Crystal  Space group  Theory  Result
Fe3SiTe2  P63/mmc  r²SCAN+rVV10  volume of the conventional unit cell (Z = 2) 226.0 Å³; volume per atom 18.83 Å³
diniobium pentoxide  Pmmn  optB88-vdW  volume of the conventional unit cell (14 atoms) 201.2 Å³
Ga6MnZn6  C2/m  r2SCAN  volume of the conventional unit cell (Z = 2) 411.0 Å³
AuCu  P6/mmm  optB86b-vdW  volume of the conventional unit cell (Z = 3) 99.25 Å³
Al2As2In2PSb  Pm  MS1  volume of the conventional unit cell 212.5 Å³; number of atoms in the cell 8
GeO8Si3  C2  PET-OMat-S+D3(BJ) (machine-learned potential)  volume of the conventional unit cell 335.1 Å³; number of formula units Z 2
Au5CaGaGe  Imm2  SevenNet-0 (machine-learned potential)  volume of the conventional unit cell 325.0 Å³; number of formula units Z 2
BeCd2Se4Zn  P-42m  r2SCAN  volume of the conventional unit cell 192.0 Å³; number of formula units Z 1